DFT results

r2SCAN meta-GGA run on Ga₃Ti₄Y₂C₃ (space group C2/c, No. 15) finished: distance between the nearest titanium and carbon atoms = 2.11 Å, distance between the nearest yttrium and carbon atoms = 2.46 Å, Ga–Ga nearest-neighbor distance = 2.77 Å
r2SCAN meta-GGA run on Y2Pd4AlSn (space group P-3m1) finished: distance between the nearest palladium and aluminum atoms = 2.66 Å, distance between the nearest palladium and tin atoms = 2.70 Å, distance between the nearest yttrium and palladium atoms = 2.92 Å